We ran r2SCAN+rVV10 shifted to the HSE06 gap on Zr2TeSe3 (#9) and found that its n_c(589 nm) is 3.67, its refractive index n_b at 589 nm is 4.21 and its index of refraction for 589 nm light polarized perpendicular to the bc-plane is 3.55.
We ran HSE06 hybrid DFT on Sb4SeTe5 (#44) (pressure: 1.5 GPa) and found that its DOS within ~0.2 eV of E_F is 0.553 states/eV per atom.
We ran r2SCAN+U on NaNiInCl6 (P-31c) and found that its effective mass of holes in the a–b plane is 4.5 m_0.
When Ag2InBSe4 (#82) is calculated with r2SCAN meta-GGA, the absolute value of eQV_zz/h at the boron nucleus is 0.013 MHz, the highest-frequency B NQR line is 0.006 MHz, the principal EFG component V_zz at the Se site is 21.0 ×10²¹ V/m² and the quadrupole asymmetry parameter for selenium is 0.97.
When Sr6Sn2N (#164) is calculated with r2SCAN meta-GGA, the second-order elastic constant C11 is 71.2 GPa, the second-order elastic constant C12 is 13.4 GPa, the second-order elastic constant C13 is 11.8 GPa, the second-order elastic constant C33 is 62.1 GPa, the second-order elastic constant C44 is 12.6 GPa and the second-order elastic constant C14 is 0.9 GPa.
We ran r2SCAN meta-GGA on Ca2GdRuO6 (Pc) and found that its n(O 2p) per atom summed over filled states is 5.0 and its oxygen 2p band centre (filled states only, valence band top at zero) is -2.50 eV.
We ran r2SCAN meta-GGA on Pd4Pt3Sn (#12) and found that its shear modulus G is 53.5 GPa, its E-modulus is 148 GPa, its negative ratio of transverse to axial strain is 0.38, its density is 15.1 g/cm3, its bulk modulus is 207 GPa and its A^U is 0.85.
We ran r2SCAN meta-GGA on Mg2GaCr3S8 (R-3m) and found that its highest phonon frequency ω_max is 419 cm^-1, its frequency of the uppermost LO branch as q → 0 is 406 cm^-1, its phonon band centre is 249 cm^-1, its Debye temperature from the mean phonon frequency is 478 K, its largest phonon band gap is 14 cm^-1 and its zero-point energy is 46.3 meV atom⁻¹.
When Cu2Al3 (#164) is calculated with r2SCAN meta-GGA, the density is 4.77 g/cm3, the decomposition energy (negative if stable) is 29 meV atom⁻¹, the energy of cohesion is 3.91 eV atom⁻¹ and the total density of states (TDOS) at E_F is 0.19 per eV per atom.
When BaBe2(BO3)2 (#70) is calculated with r2SCAN meta-GGA, the electron m* (∥ a) is 0.39 m_0, the electron effective mass m_e* along the c direction is 0.60 m_0 and the electron effective mass along b is 0.66 m_0.
We ran r2SCAN+rVV10 on the (110) surface of InAl2Sb3 (Cmc21) and found that its E_surf is 0.60 J/m².
We ran GGA-PBEsol on TiWCo5NiAl4 (#47) and found that its volume is 11.9 Å^3/atom.
We ran r2SCAN+U on Ni3Cr2O8 (#20) and found that its chromium site moment is -0.81 μB.
When B2 ZrPd (Pm-3m) is calculated with r2SCAN meta-GGA, the plasma energy ħω_p is 6.68 eV, the r.m.s. Fermi speed is 5.43 ×10⁵ m/s and the resistivity–mean free path product (ρλ) is 6.22 ×10⁻¹⁶ Ω m².
When LaAgAl2Si (#44) is calculated with r2SCAN meta-GGA, the DOS at the Fermi level is 0.27 per eV per atom.
When C26H20N2O8 (#2) is calculated with r2SCAN+rVV10, the second-order elastic constant C11 is 25.8 GPa, the second-order elastic constant C12 is 13.6 GPa, the second-order elastic constant C13 is 21.4 GPa, the second-order elastic constant C22 is 19.2 GPa, the second-order elastic constant C23 is 12.8 GPa and the second-order elastic constant C33 is 23.9 GPa.
When conduction-band electrons in WMoS4 (#187) is calculated with HSE06+SOC, the thermopower at 300 K for a doping level of 1e+18 cm⁻³ is -536 uV/K, the thermopower at 300 K for a doping level of 1e+19 cm⁻³ is -338 uV/K, the thermopower at 300 K for a doping level of 1e+20 cm⁻³ is -150 uV/K and the thermopower at 300 K for a doping level of 1e+21 cm⁻³ is -63 uV/K.
We ran r2SCAN+U on NiGeO3 (#148) and found that its maximum on-site magnetic moment is 1.70 μB, its J_s is 0.00 T and its energy change from FM to the most stable non-FM ordering is -2.6 meV per magnetic atom.
We ran r2SCAN meta-GGA on the 121Sb Mössbauer effect in BiInSbO6 (#102) and found that its Sb Mössbauer isomer shift with respect to InSb is 7.54 mm/s, its Sb quadrupole interaction eQV_zz is -2.27 mm/s, its principal EFG component V_zz at the Sb site is 5.18 ×10²¹ V/m² and its quadrupole asymmetry parameter for antimony is 0.68.
We ran r2SCAN+rVV10 on CuZn2SnSe4 (#121) and found that its principal EFG component V_zz at the Cu site is -0.48 ×10²¹ V/m², its quadrupole asymmetry parameter for copper is 0.00, its absolute value of eQV_zz/h at the copper nucleus is 2.54 MHz, its highest-frequency Cu NQR line is 1.27 MHz, its principal EFG component V_zz at the Zn site is 0.95 ×10²¹ V/m² and its quadrupole asymmetry parameter for zinc is 0.00.
When RbGaSi3O8 (#2) is calculated with r2SCAN meta-GGA, the second-order elastic constant C11 is 138 GPa, the second-order elastic constant C12 is 23.7 GPa, the second-order elastic constant C13 is 20.2 GPa, the second-order elastic constant C22 is 160 GPa, the second-order elastic constant C23 is 52.3 GPa and the second-order elastic constant C33 is 82.7 GPa.
We ran r2SCAN+rVV10 on Ba3GaSb (#12) and found that its spin polarization of the density of states at the Fermi level is -68 %.
When FeGaF6 (#148) (T = 600 K) is calculated with r2SCAN+U, the ω at 50% κ_ph accumulation (100 nm grains) is 88 cm^-1 and the ω at 90% κ_ph accumulation (100 nm grains) is 306 cm^-1.
When a two-dimensional (2D) nanosheet of TiS2 (#160) (layer count 5) is calculated with v2-sregTM (remark: doubtful), the conduction band minimum below the vacuum level is 6.12 eV.
Experimentally, bulk Al2Te3 (wurtzite, P63mc) has an optical gap of 2.2 eV (300 K). When the (010) surface of Al2Te3 (Cc) (19.0 Å film) is calculated with HSE06 hybrid DFT, the theoretical E_g (direct) is 2.045 eV.
We ran r2SCAN+SOC on Ti4VTe8 (#166) and found that its V orbital moment for magnetization along the c axis is -0.015 μB and its orbital magnetic moment of vanadium with spins along the a axis is 0.001 μB.
We ran r2SCAN+D3(BJ) on Sn3TeS3Se2 (#156) (cell parameters taken from Pt3TeS3Se2) and found that its theoretical E_gap is 0.00 eV.
We ran GGA-PBEsol on CsRb3Na4Se2Te2 (#107) and found that its static ε_r is 9.0.
When LiYHfS4 (#74) is calculated with r2SCAN+SOC, the r2SCAN+SOC band gap is 1.68 eV.
When LaCu2AlS4 (#23) is calculated with r2SCAN meta-GGA, the electron effective mass m* is 0.96 m_0.
We ran r2SCAN+rVV10 on GeS (Amm2) and found that its Ge–S nearest-neighbor distance is 2.37 Å.
When KZn2(BO3)Br2 (#155) is calculated with r2SCAN shifted to the HSE06 gap, the direct absorption onset at α = 1 μm⁻¹ is 5.43 eV, the theoretical absorption edge offset above E_g is 0.02 eV, the direct absorption onset at α = 10 μm⁻¹ is 6.14 eV, the absorption coefficient at 589 nm from direct transitions is 0.00 per μm and the maximum theoretical PV efficiency for a 0.5-micrometer-thick absorber (direct absorption only) is 0.0 %.